r2SCAN gives Au2TiMg (Pmmm) a density of states at the Fermi energy including spin-orbit interaction of 0.51 per eV per atom.
vdW-DF3-opt2 gives Fe2Ge3 (P-4c2) a magnetic moment per atom of 0.00 Bohr magnetons per atom.
PBEsol gives a Hg_Zn center in Zn2CuP2O8 (P-1) (1 in 4) a lattice parameter a of 4.870 Å, a b-axis length of 5.296 Å, a unit-cell edge length c of 6.628 Å, a mean dopant-site bond length (CN = 5) of 2.269 Å and a relative change in mean atomic volume of 4.532 %.
HSE06 predicts that Ti on Zr's site next to a vacancy of O in monoclinic ZrO2 (P21/c) has a binding energy of the complex (energy cost of separating the pair) for E_F at midgap of 0.51 eV and a binding energy of the complex (energy cost of separating the pair) for neutral pair from neutral constituents of 0.85 eV.
r2SCAN predicts that Ir3RhCa2Sb4 (P-4m2) has a K_0 of 121 GPa.
r²SCAN+rVV10 gives UAuRbSeS2 (Cmcm) an energy above the convex hull of 12 meV atom⁻¹, an E_coh per atom of 4.56 eV atom⁻¹ and a crystallographic density D_x of 6.84 g/cm³.
r2SCAN gives CaPd2In7 (I4/mmm) a number of electrons in occupied 4d states per Pd atom of 9.3, an occupied Pd 4d band centre relative to E_F of -3.45 eV, a number of electrons in occupied 5s states per In atom of 1.2, an occupied In 5s band centre relative to E_F of -5.48 eV, a number of electrons in occupied 5p states per In atom of 2.0 and an occupied In 5p band centre relative to E_F of -3.04 eV.
r2SCAN gives the (201) facet of Nb2MgSi2 (P4/mbm) a work function φ of 4.33 eV.